| Compound | Symmetry | Method | Result |
|---|---|---|---|
| Pa2Cu | R-3m | optB86b-vdW | unit-cell volume (hexagonal axes, 9 atoms) 192.7 Å³; volume per atom 21.41 Å³ |
| MgSnN2 | P3m1 | DFT-PBEsol | unit-cell volume (4 atoms) 56.15 Å³ |
| AgAl3 | P-3m1 | DFT-PBEsol | unit-cell volume 65.09 Å³; number of atoms in the cell 4 |
| Li15Mg6Cu15Sb4 | P-3m1 | DFT-r2SCAN | unit-cell volume 634.4 Å³; number of formula units Z 1 |
| Rb4AmO4 | C2/m | DFT-r2SCAN | unit-cell volume 391.1 Å³; number of formula units Z 2; volume per atom 21.73 Å³ |
| Zn3BiPAs2 | P-6m2 | DFT (LDA) | unit-cell volume 177.1 Å³; number of formula units Z 1 |
| NbTe2 | P-3m1 | r²SCAN+D4 | unit-cell volume 338.2 Å³; number of formula units Z 4; volume per atom 28.18 Å³ |
| Tl2CrHf2S6 | C2/m | DFT-r2SCAN | unit-cell volume 535.9 Å³; number of formula units Z 2 |
| Ti4Ir2Co | R-3m | PET-OMat-S (machine-learned potential) | unit-cell volume (hexagonal axes, 21 atoms) 335.3 Å³ |
| Ag2HgGeS2Te2 | Fmm2 | PET-OMat-S (machine-learned potential) | unit-cell volume (32 atoms) 912.2 Å³; volume per atom 28.51 Å³ |
| Ti2NbN3 | Immm | DFT-PBE | unit-cell volume 120.1 Å³; number of formula units Z 2 |
| MnPt2Al4 | R-3m | DFT-PBEsol | unit-cell volume (hexagonal axes, 21 atoms) 311.4 Å³; volume per atom 14.83 Å³ |